First-principles data

Task: estimate the r2SCAN+U result for K2BaPu3O12 (space group P-1).
Answer: fully spin-polarised energy range at the top of the valence band 0.22 eV and E_CBM(opposite spin) − E_CBM 0.04 eV

Task: estimate the r2SCAN+U result for K3NpO2F5 (space group I4_1/amd).
Answer: fully spin-polarised energy range at the top of the valence band 0.69 eV and E_CBM(opposite spin) − E_CBM 0.29 eV